{"formula": "PdP2", "sg": "Pa-3", "case": "temperature: 600, bands: hse06", "xc": "Boltzmann transport at a constant relaxation time (r2SCAN's bands fitted to HSE06's, with spin-orbit coupling)", "S (undoped, T = 600 K) [μV/K]": 147}